First-principles data

B$_{26}$Fe$_{68}$Ta$_{6}$ metallic glass was studied in r²SCAN (remark: a learned potential made the glass), where its harmonic phonon specific heat at 500 K equals 0.451 kJ/(kg K) and its harmonic phonon specific heat at 600 K equals 0.460 kJ/(kg K).

a-Al$_{0.74}$Si$_{0.18}$Y$_{0.08}$O$_{1.59}$ was studied in r²SCAN+rVV10 (remark: a learned potential made the glass), where its harmonic phonon specific heat at 500 K equals 0.926 kJ/(kg K) and its harmonic phonon specific heat at 600 K equals 0.977 kJ/(kg K).

Within r²SCAN+rVV10, amorphous Ta50La31Hf19 oxide (remark: a learned potential made the glass) is found to have a harmonic phonon specific heat at 500 K of 0.344 kJ/(kg K) and a harmonic phonon specific heat at 600 K of 0.355 kJ/(kg K).

a-Hf$_{0.54}$La$_{0.24}$Al$_{0.11}$Ti$_{0.11}$O$_{1.825}$ was studied in r²SCAN+rVV10 (remark: a learned potential made the glass), where its harmonic phonon specific heat at 100 K equals 0.139 kJ/(kg K), its harmonic phonon specific heat at 150 K equals 0.205 kJ/(kg K), its harmonic phonon specific heat at 200 K equals 0.256 kJ/(kg K), its harmonic phonon specific heat at 250 K equals 0.294 kJ/(kg K), its harmonic phonon specific heat at 300 K equals 0.322 kJ/(kg K) and its harmonic phonon specific heat at 400 K equals 0.357 kJ/(kg K).

Within r²SCAN+rVV10, amorphous Hf56Ta44 oxide (remark: a learned potential made the glass) is found to have a harmonic phonon specific heat at 100 K of 0.121 kJ/(kg K), a harmonic phonon specific heat at 150 K of 0.177 kJ/(kg K), a harmonic phonon specific heat at 200 K of 0.221 kJ/(kg K), a harmonic phonon specific heat at 250 K of 0.254 kJ/(kg K), a harmonic phonon specific heat at 300 K of 0.279 kJ/(kg K) and a harmonic phonon specific heat at 400 K of 0.311 kJ/(kg K).

Within r²SCAN+rVV10, amorphous In94Zn6 oxide (remark: a learned potential made the glass) is found to have a harmonic phonon specific heat at 500 K of 0.417 kJ/(kg K) and a harmonic phonon specific heat at 600 K of 0.428 kJ/(kg K).

a-Si$_{0.65}$B$_{0.35}$O$_{1.825}$ was studied in r²SCAN+rVV10 (remark: a learned potential made the glass), where its harmonic phonon specific heat at 500 K equals 1.03 kJ/(kg K) and its harmonic phonon specific heat at 600 K equals 1.11 kJ/(kg K).

amorphous Ge27Te73 was studied in r²SCAN+rVV10 (remark: a learned potential made the glass), where its harmonic phonon specific heat at 100 K equals 0.177 kJ/(kg K), its harmonic phonon specific heat at 150 K equals 0.198 kJ/(kg K), its harmonic phonon specific heat at 200 K equals 0.207 kJ/(kg K), its harmonic phonon specific heat at 250 K equals 0.212 kJ/(kg K), its harmonic phonon specific heat at 300 K equals 0.215 kJ/(kg K) and its harmonic phonon specific heat at 400 K equals 0.217 kJ/(kg K).

Within r²SCAN+rVV10, a-Si–C (20 at.% Si and 80 at.% C, 2.629 g/cc) (remark: a learned potential made the glass) is found to have a harmonic phonon specific heat at 500 K of 1.12 kJ/(kg K) and a harmonic phonon specific heat at 600 K of 1.24 kJ/(kg K).

amorphous Sb19As9Se72 was studied in r²SCAN+rVV10 (remark: a learned potential made the glass), where its harmonic phonon specific heat at 500 K equals 0.283 kJ/(kg K) and its harmonic phonon specific heat at 600 K equals 0.285 kJ/(kg K).

a-Zr$_{0.46}$Hf$_{0.24}$Ti$_{0.16}$Lu$_{0.14}$O$_{1.93}$ was studied in r²SCAN+rVV10 (remark: a learned potential made the glass), where its harmonic phonon specific heat at 100 K equals 0.150 kJ/(kg K), its harmonic phonon specific heat at 150 K equals 0.231 kJ/(kg K), its harmonic phonon specific heat at 200 K equals 0.294 kJ/(kg K), its harmonic phonon specific heat at 250 K equals 0.341 kJ/(kg K), its harmonic phonon specific heat at 300 K equals 0.375 kJ/(kg K) and its harmonic phonon specific heat at 400 K equals 0.419 kJ/(kg K).

a-S$_{50}$Sb$_{24}$Te$_{26}$ was studied in r²SCAN+rVV10 (remark: a learned potential made the glass), where its harmonic phonon specific heat at 100 K equals 0.214 kJ/(kg K), its harmonic phonon specific heat at 150 K equals 0.256 kJ/(kg K), its harmonic phonon specific heat at 200 K equals 0.278 kJ/(kg K), its harmonic phonon specific heat at 250 K equals 0.291 kJ/(kg K), its harmonic phonon specific heat at 300 K equals 0.298 kJ/(kg K) and its harmonic phonon specific heat at 400 K equals 0.307 kJ/(kg K).